Calculated properties

- RbNaAsS3 [C2/m]: r2SCAN+rVV10 electron effective mass m* 0.74 mₑ